Simulation summary

formula, symmetry, case, method, result
Mg4NiRh5, P4/mmm, -, DFT (r2SCAN), mean Bader effective charge Q_B of Mg 1.58 e; mean Bader effective charge Q_B of Ni 0.24 e; mean Bader effective charge Q_B of Rh -1.31 e
Ir4P4Te3S, R3, -3% biaxial strain parallel to (0001), HISS, cell volume per atom 16.7 Å^3/atom
PNF2, Cmc2_1, -, r2SCAN+rVV10 and r2SCAN, wavenumber ν̃ of the most intense IR line 1303 cm-1; maximum IR mode intensity 1296 km/mol; sum of infrared (IR) band intensities 2703 km/mol; frequency of the highest polar LO mode 1482 cm-1
Li3PO4 (lithium phosphate), I-42m, -, optB86b-vdW, CBM effective mass 0.62 m_0